The (1 0 -1) surface of monoclinic HfO2 (O termination above Hf, from the bulk band edges) was studied in HSE06, where its surface ionization potential equals 7.5 eV.